Cd2TeSe (I-42d)
functional: r²SCAN, harmonic, at constant volume
harmonic vibrational heat capacity at 298 K calculated with r2SCAN: 96.8 J/(mol K)

zinc-blende AgI, element: Ag
functional: r²SCAN+rVV10, harmonic, at constant volume
harmonic vibrational heat capacity at 298 K calculated with r2SCAN: 49.2 J/(mol K)
experimental value: heat capacity 54.4 J/(mol K) (zincblende, 300 K)

CuGe12Si16P3 (P1)
functional: r²SCAN, harmonic, at constant volume
harmonic vibrational heat capacity at 298 K calculated with r2SCAN: 678 J/(mol K)

TiGe2O6 (C2/c)
functional: r²SCAN, harmonic, at constant volume
harmonic vibrational heat capacity at 298 K calculated with r2SCAN: 158.4 J/(mol K)

NiAs-type TiSb (P63/mmc)
functional: r²SCAN, harmonic, at constant volume
harmonic vibrational heat capacity at 298 K calculated with r2SCAN: 47.0 J/(mol K)

Zn4PdO5 (P42/mmc)
functional: r²SCAN, harmonic, at constant volume
harmonic vibrational heat capacity at 298 K calculated with r2SCAN: 197 J/(mol K)

IrSb2 (P2_1/c), element: Sb
functional: r²SCAN+rVV10, harmonic, at constant volume
harmonic vibrational heat capacity at 298 K calculated with r2SCAN: 71.1 J/(mol K)

AgAl3As2Te2 (P-4m2)
functional: r²SCAN, harmonic, at constant volume
harmonic vibrational heat capacity at 298 K calculated with r2SCAN: 182.4 J/(mol K)